C6F8O4 (space group P-1), -1.5% axial strain in the [100] direction; HSE06+D3; longest O bond length in the first coordination shell 1.383 Å
B-type scandium sesquioxide (space group C2/m), +1.5% axial strain in the [001] direction; r2SCAN; longest O bond length in the first coordination shell 2.547 Å; average transverse strain -0.380 %